Calculated properties

When a-Si$_{0.56}$Mg$_{0.44}$O$_{1.56}$ is calculated with r2SCAN+rVV10 (remark: a learned potential made the glass), the electronic dielectric constant is 2.52 and the static dielectric constant is 6.74.

We ran TM on tetragonal CsLiCdTe$_2$ (space group I$\bar{4}$m2) and found that its hole mass (harmonic mean over directions) is 0.502 m_e.

We ran HSE06 + spin-orbit coupling on hole transport in tetragonal MgHgCd$_2$Se$_4$ (space group I$\bar{4}$2m) and found that its Seebeck coefficient at 600 K (doping 1e+18 per cm³) is 622 μV/K, its Seebeck coefficient at 600 K (doping 1e+19 per cm³) is 425 μV/K, its Seebeck coefficient at 600 K (doping 1e+20 per cm³) is 236 μV/K and its Seebeck coefficient at 600 K (doping 1e+21 per cm³) is 96 μV/K.

We ran GLLB-SC on I2Br (space group C2) (-0.5% uniaxial strain along [100]) and found that its theoretical band gap is 2.17 eV.

When tetragonal Li$_5$HCl$_4$ (space group I4/mmm) (+2% uniaxial strain along [110]) is calculated with HSE, the volume is 15.7 Å³ per atom.

When tetragonal BaCu$_2$O$_2$ (space group I4$_1$/amd) is calculated with DFT-LDA, the theoretical band gap is 1.41 eV.

When the (112) surface of YCuSb2 (space group P4/nmm) is calculated with GGA-PBEsol, the surface energy is 0.84 J/m².

We ran r²SCAN on trigonal SrCa$_2$Sb$_2$ (space group P$\bar{3}$m1) and found that its bulk modulus is 33 GPa.